Computed values

monoclinic CdIn<sub>4</sub>Sb<sub>4</sub>S (Cm) was studied in r2SCAN+rVV10, where its density equals 5.54 g/cm³, its energy above competing phases equals 38 meV/atom and its cohesive energy equals 2.88 eV/atom.